DFT results

Compound & Space group & Case & Functional & Remark & Result \\
\hline
Pu$_2$O$_2$BrCl & P4mm, tetragonal & - & r2SCAN+rVV10 & - & energy above hull (E$_{hull}$) 0.0 meV atom⁻¹; cohesive energy 5.70 eV per atom; ρ$_{calc}$ 9.23 g/cm³; DFT+SOC formation energy -3.026 eV per atom \\
intermetallic TaNb$_2$Mo$_3$ & Amm2, orthorhombic & - & GGA-PBEsol & - & lowest zone-center optical phonon frequency (negative if imaginary) 128.0 cm^-1; electron-phonon coupling strength λ 0.308; electron mean free path λ (300 K) 12.91 nm \\
barium niobium oxide Ba$_5$Nb$_4$O$_{15}$ & P$\bar{3}$m1, trigonal & - & r²SCAN & - & hole polaron coupling constant α 7.2; dimensionless Fröhlich coupling strength for conduction electrons 3.5 \\
indium copper oxide InCuO & Cmme, orthorhombic & under 5 GPa pressure & r²SCAN & - & calculated band gap 0.0 eV \\
CuZn2AlSe4 & I-42m & holes & HSE06 + spin-orbit coupling & - & peak thermoelectric power factor per relaxation time at 300 K 10 ×10¹⁰ W/(m K² s); peak thermoelectric power factor per relaxation time at 600 K 35 ×10¹⁰ W/(m K² s); peak thermoelectric power factor per relaxation time at 900 K 59 ×10¹⁰ W/(m K² s) \\
BeCdGe$_2$As$_4$ & I$\bar{4}$, tetragonal & - & r²SCAN & - & energy above hull (E$_{hull}$) 39 meV atom⁻¹; cohesive energy 3.17 eV per atom; ρ$_{calc}$ 5.24 g/cm³ \\
V3IrRh & Cmcm & - & r²SCAN & - & volume 14 Å³ per atom \\
magnesium tantalum boride MgTa$_3$B$_8$ & P6/mmm, hexagonal & - & r²SCAN & - & real part of the relative permittivity at 633 nm -7.0; absorptive part ε$_2$ of the complex permittivity for 633 nm light 18 \\
chalcopyrite CuGaS2 & I-42d & holes & HSE06 + spin-orbit coupling & - & peak thermoelectric power factor per relaxation time at 300 K 15 ×10¹⁰ W/(m K² s); peak thermoelectric power factor per relaxation time at 600 K 45 ×10¹⁰ W/(m K² s); peak thermoelectric power factor per relaxation time at 900 K 73 ×10¹⁰ W/(m K² s) \\
Bi$_2$STeBr$_2$ & P3m1, trigonal & - & r2SCAN+D3(BJ) & - & electron effective mass m* 0.69 m_e \\
Na$_4$Al$_3$Ge$_3$O$_{12}$Cl & P$\bar{4}$3n, cubic & - & r²SCAN & signs depend on the cell's orientation & piezoelectric strain coefficient d$_{14}$ 6.7 pC/N \\
SbAsSe$_3$ & P2$_1$/m, monoclinic & - & r2SCAN+rVV10 & - & electric field gradient V$_{zz}$ at Sb -19.1 ×10²¹ V/m²; quadrupole asymmetry parameter for antimony 0.05; abs(C$_Q$) for Sb 250 MHz; highest NQR transition frequency for Sb 75.0 MHz; electric field gradient V$_{zz}$ at As -8.51 ×10²¹ V/m²; quadrupole asymmetry parameter for arsenic 0.34 \\
Li4Ba3Sb4 & Immm & - & HSE06 + spin-orbit coupling & - & relaxation-time-normalized electrical conductivity of the undoped crystal parallel to the a axis at 300 K 1.5 ×10¹⁸ per Ω m s; relaxation-time-normalized electrical conductivity of the undoped crystal parallel to the a axis at 600 K 4.5 ×10¹⁸ per Ω m s; relaxation-time-normalized electrical conductivity of the undoped crystal parallel to the a axis at 900 K 8.1 ×10¹⁸ per Ω m s; undoped electrical conductivity over relaxation time along the b axis at 300 K 3.6 ×10¹⁸ per Ω m s; undoped electrical conductivity over relaxation time along the b axis at 600 K 11 ×10¹⁸ per Ω m s; undoped electrical conductivity over relaxation time along the b axis at 900 K 18 ×10¹⁸ per Ω m s \\
cesium nickel selenide Cs$_2$Ni$_3$Se$_4$ & Fmmm, orthorhombic & electron carriers & HSE06 + spin-orbit coupling & - & thermopower S with 1e+18 carriers/cm³ at 600 K -715 μV K⁻¹; thermopower S with 1e+19 carriers/cm³ at 600 K -517 μV K⁻¹; thermopower S with 1e+20 carriers/cm³ at 600 K -321 μV K⁻¹; thermopower S with 1e+21 carriers/cm³ at 600 K -136 μV K⁻¹ \\
WTeBr$_9$ & P2$_1$/m, monoclinic & - & r2SCAN+U+rVV10 & - & Pugh's ductility index (B/G) 1.92; compressional wave velocity 2.05 km s⁻¹; transverse wave speed c$_T$ 1.13 km s⁻¹; average elastic wave velocity v$_m$ 1.26 km s⁻¹; Debye temperature 118 K; minimum lattice thermal conductivity κ$_{min}$ 0.24 W/mK \\
Tl3Sb2AsTe6 & C2/m & - & r2SCAN+rVV10 shifted to the HSE06 gap & - & calculated E$_{onset}$ − E$_g$ 0.45 eV; absorption threshold for vertical transitions at α = 10 μm⁻¹ 1.22 eV; coefficient of direct absorption for 589 nm light 130 per μm; maximum theoretical PV efficiency for a 0.5-micrometer-thick absorber (direct absorption only) 8.6 % \\